Within PBEsol, PdFe₄Hf (F4̄3m) (+6.75% shear, axes [110] and [001]) (remark: without LO-TO splitting) is found to have a highest zone-center phonon of 379 cm-1.

Sn₈AuAgIr₂ (I4/mmm) (+4.5% shear, axes [001] and [100]) was studied in PBEsol (remark: without LO-TO splitting), where its highest zone-center phonon equals 169 cm-1.